Calculated properties

formula & space group & theory & sizes of the largest moments within atomic spheres (Cu) [μB] \\
\hline
CuMoTeO₆ & No. 18 & HSE06 hybrid DFT & 0.78 \\